At the r2SCAN level, Na3Sc(BO3)2 (P-1) shows a unit cell volume of 132.4 Å³, a number of atoms in the cell of 12 and a volume per atom of 11.03 Å³.